| crystal | space group | method | convex hull distance ΔE_hull [meV atom⁻¹] | crystal density [g/cm³] |
|---|---|---|---|---|
| triclinic Sr₆MgW₄O₁₈ | P1, no. 1 | r²SCAN+U | 110 | 6.24 |